Calculated properties

crystal  space group  functional  resistivity times mean free path along worst axis [×10⁻¹⁶ Ω m²]
MoPd$_{9}$Ag$_{2}$  P4/mmm  r2SCAN  13.8